Calculated properties

Ba2PtSi (space group R3m, No. 160)
functional: r2SCAN+rVV10
hyperbolic window width: 0.00 eV
mean imaginary dielectric constant ε₂ due to interband transitions at wavelengths of 800 to 2500 nm: 25

La2BiO2(101) (I4/mmm) covered by PdAs2(111) (Pa-3)
functional: r2SCAN+rVV10
work of separation: 1.43 J/m²
smallest cross-interface atomic separation: 2.18 Å
Φ(PdAs2) − Φ(La2BiO2): 2.58 eV

chromium niobate (CrNbO4) (space group I4_1md, No. 109)
functional: r2SCAN+U
energy by which the lowest altermagnetic ordering is favored over its best non-AM competitor: -11.5 meV per magnetic atom

LaYCo2Si4 (space group Amm2, No. 38)
functional: r²SCAN
density of states at the Fermi level: 0.45 per eV per atom